Computed values

| Formula | Symmetry | System | Functional | Remark | Result |
|---|---|---|---|---|---|
| C10H12IN3O | No. 2 | - | r²SCAN+rVV10 | - | formation energy from the elements -0.2 eV per atom |
| Rb2Pt(CN)4 (rubidium tetracyanoplatinate(II)) | No. 74 | n-type carriers | HSE06 + SOC | - | (S²σ/τ)_max at T = 300 K 8.0 ×10¹⁰ W/(m K² s); (S²σ/τ)_max at T = 600 K 19 ×10¹⁰ W/(m K² s); (S²σ/τ)_max at T = 900 K 28 ×10¹⁰ W/(m K² s) |
| P2TeSe6 | No. 146 | - | r²SCAN+rVV10 shifted to the HSE06 gap | - | static refractive index n(0) 3.41; ε_∞ 11.6; refractive index n (λ = 589 nm) 5.21; long-wavelength birefringence 0.455; birefringence Δn at 589 nm 1.290; E_onset (direct absorption, α = 1/μm) 2.01 eV |
| α-quartz germania | No. 152 | chlorine hopping between interstitial positions, q=+1 | DFT-HSE06 | - | E_m along [0 0 1] 0.89 eV |
| Sr4FeSnO8 | No. 123 | - | r²SCAN+U | - | visible light transmission (VLT) through a 10 nm film 85 %; width of the hyperbolic region 0.25 eV; average imaginary part of the interband relative permittivity (800–2500 nm) 0.97 |
| Bi2WO6 (BWO) | No. 12 | -2% biaxial strain in the (100) plane | DFT-r2SCAN | - | maximum distance from Bi to its first-shell neighbors 2.671 Å; (100) out-of-plane strain 2.201 % |
| Ru2HfAl | No. 225 | - | DFT-r2SCAN | - | modulus of rigidity 87.9 GPa; modulus of elasticity 231 GPa; ν 0.32; density 11.2 g/cm³; bulk modulus 211 GPa; universal anisotropy index (5G_V/G_R + K_V/K_R − 6) 0.05 |
| LiSmMo2O8 (lithium samarium molybdate) | No. 13 | - | DFT-HSE06 | 4f moments left out | net magnetic moment μ 0.0 Bohr magnetons per atom |
| PdNi2In | P4/mmm | - | MACE-MPA-0 (machine-learned potential) | without LO-TO splitting | top zone-centre optical mode 211 1/cm |
| C2/m Ni3Sn4(20-1) on P-62m Yb3Si5(10-10) | - | - | r²SCAN+rVV10 | - | separation work 2.28 J/m²; shortest nearest-neighbour distance across the interface 2.24 Å |
| KBaSiO3(OH) | No. 4 | - | DFT-r2SCAN | - | principal EFG component V_zz at the K site 1.77 ×10²¹ V/m²; η of the EFG at K 0.68; magnitude of C_Q(K) 2.58 MHz; highest-frequency K NQR line 1.39 MHz; principal EFG component V_zz at the Ba site -12.0 ×10²¹ V/m²; η of the EFG at Ba 0.36 |
| C4H13Na5O16P2 | No. 15 | - | r²SCAN+rVV10 | - | compression modulus 39 GPa |
| Nb2MoSe2Te4 | No. 156 | phosphorus incorporated on the selenium sublattice (P_Se) (site 1 of 2), 1 in 8 | DFT-r2SCAN | doubtful: it includes the strain energy of another functional's geometry | substitution energy 1.1 eV |
| CuInAl4S8 | No. 160 | - | DFT-r2SCAN | - | mean Bader effective charge Q_B of Cu 0.56 e; mean Bader effective charge Q_B of In 1.46 e; mean Bader effective charge Q_B of Al 2.35 e; mean Bader effective charge Q_B of S -1.43 e |
| KScSnBr6 | No. 163 | - | r²SCAN+rVV10 | - | mean Bader basin volume V_Bader of K 22.0 Å^3; mean Bader basin volume V_Bader of Sc 10.4 Å^3; mean Bader basin volume V_Bader of Sn 23.4 Å^3; mean Bader basin volume V_Bader of Br 41.2 Å^3 |
| SrDy2O4 | No. 62 | - | DFT-r2SCAN | - | bulk/shear modulus ratio 1.77; speed of sound (longitudinal) 5.26 km s⁻¹; shear wave velocity 2.99 km s⁻¹; average sound velocity 3.32 km s⁻¹; θ_Debye 405 K; amorphous limit of the lattice thermal conductivity 1.0 W/m-K |
| BaTa6O16 | No. 38 | n-type carriers | HSE06 + SOC | - | S (600 K, doping 1e+18 cm⁻³) -633 μV/K; S (600 K, doping 1e+19 cm⁻³) -435 μV/K; S (600 K, doping 1e+20 cm⁻³) -242 μV/K; S (600 K, doping 1e+21 cm⁻³) -83 μV/K |
| beta-silver metavanadate | No. 8 | - | DFT-r2SCAN | - | average vibrational frequency of the silver atoms 84 1/cm; average vibrational frequency of the vanadium atoms 360 1/cm; average vibrational frequency of the oxygen atoms 420 1/cm |
| Hf4VIr3 | No. 139 | - | DFT-r2SCAN | - | formation energy from the elements -0.8 eV per atom |
| Cu3Au2 | No. 71 | - | DFT-r2SCAN | - | real part of the relative permittivity at 633 nm -10; imaginary part of the dielectric function at 633 nm 9.4 |
| C8H7BrO2 | P21 | - | r²SCAN+rVV10 | - | occupation n_2p per C atom 2.7; mean energy of the filled carbon 2p states measured from the valence band edge -4.67 eV; occupation n_1s per H atom 0.6; mean energy of the filled hydrogen 1s states measured from the valence band edge -5.49 eV; occupation n_2p per O atom 4.6; mean energy of the filled oxygen 2p states measured from the valence band edge -3.45 eV |
| Ir2Rh | No. 71 | (001) face, 8.1 Å film | HISS | - | work function φ 4.6 eV |
| WMo5Al2 | No. 115 | (101) face, top layer 2 Al, then WMo and, on the other side, top layer 2 Mo, then 2 Mo and WMo | DFT-r2SCAN | - | γ_avg 3.06 J/m²; average of the principal surface stresses (mean of both faces, tension positive) 3.7 N/m |
| AuZnAl | Fddd | - | DFT-r2SCAN | - | W_adh with Zn(0001) (DFT, r²SCAN) 1.13 J/m² |
| H4CrO2Cl2 | No. 12 | sulfur incorporated on the oxygen sublattice (S_O), 1 in 6 | PBEsol+DMFT | not the ground state | largest screened d-shell local moment in the paramagnetic phase 3.929 Bohr magnetons; largest instantaneous d-shell magnetic moment 3.987 Bohr magnetons |
| LiTlNd2Mo4O16 | No. 15 | antisite neodymium on the lithium sublattice (Nd_Li) | r²SCAN with HSE06 band edges | further charges may be stable | luminescence band width at 300 K for capture of a hole by the defect with charge +1 0.48 eV |
| Cs2TiI2Br4 | I4/mmm | - | DFT-r2SCAN | - | density 4.266 g/cm³; average distance from each atom to its closest neighbor 2.890 Å; cell length a 7.940 Å; c-axis lattice parameter 10.96 Å; mean shortest distance from I to any other atom 2.789 Å |
| Au3NbSe4 | P-43m | - | r²SCAN+rVV10 | - | modulus of rigidity 17.5 GPa; modulus of elasticity 45.2 GPa; ν 0.29; density 7.68 g/cm³; bulk modulus 35.9 GPa; universal anisotropy index (5G_V/G_R + K_V/K_R − 6) 0.63 |
| Mn2FeGe | F-43m | - | HSE12 | - | theoretical energy band gap 0.0 eV |
| TlEuMo2O8 | No. 60 | - | DFT-r2SCAN | - | theoretical energy band gap 0.3 eV |
| K3B6O10Br | R3m | - | DFT-r2SCAN | - | theoretical smallest direct band-gap energy E_g,dir 5.94 eV |
| SrSn2I6 | No. 12 | - | r²SCAN+rVV10 | - | theoretical smallest direct band-gap energy E_g,dir 2.50 eV; theoretical fundamental gap including spin–orbit effects 2.30 eV |